Calculated properties

## chalcopyrite CuAlS2 (I-42d), Ni on Cu's site
the study of a defect (r²SCAN, along one configuration coordinate) results
room-temperature spectral width of the acceptor emission: 0.25 eV
defect electron-phonon coupling strength (Huang-Rhys S): 4.5